{"compound": "CdPb", "space_group": "P-6m2", "method": "PBEsol", "cell volume (2 atoms) [Å³]": 52.20}
{"compound": "tetragonal Ga₂NAs", "space_group": "No. 115", "method": "HSE06", "cell volume [Å³]": 130.7, "number of formula units Z": 2}
{"compound": "orthorhombic HfSi₃CGe₃", "space_group": "No. 25", "method": "PET-MAD-S 1.6 (machine-learned potential)", "cell volume [Å³]": 156.8, "number of atoms in the cell": 8}
{"compound": "monoclinic Ca₃Al₈IrO₁₆", "space_group": "No. 8", "method": "r2SCAN", "cell volume [Å³]": 574.6, "number of formula units Z": 2, "volume per atom [Å³]": 10.26}